DFT results

Crystal & Space group & Theory & Result \\
\hline
monoclinic ordered Sc4SnSe1.5S1.5 & C2/m, no. 12 & PBEsol & unit cell volume 635.4 Å³; number of atoms in the cell 32; volume per atom 19.86 Å³ \\
monoclinic AuSbTe & C2/m, no. 12 & r²SCAN & unit cell volume 346.7 Å³; number of formula units Z 4 \\
tetragonal LaRh2B2C & I4/mmm, no. 139 & r²SCAN+rVV10 & unit cell volume 154.4 Å³; number of formula units Z 2; volume per atom 12.87 Å³ \\
cubic ordered Ga0.25Sc0.75N & P-43m, no. 215 & PET-OMat-S (machine-learned potential) & unit cell volume (8 atoms) 111.5 Å³ \\
Zr4GeC2Se & P-6m2 & r²SCAN & unit cell volume (Z = 1) 132.5 Å³; volume per atom 16.56 Å³ \\
CuAgN2C2O2 & P-1 & rev-vdW-DF2 & unit cell volume 116.9 Å³; number of atoms in the cell 8 \\
trigonal niobium subcarbide & P-3m1, no. 164 & PBEsol & unit cell volume (Z = 1) 41.27 Å³ \\
tetragonal BeGa2SiN4 & I-42m, no. 121 & r²SCAN & unit cell volume (Z = 2) 157.0 Å³ \\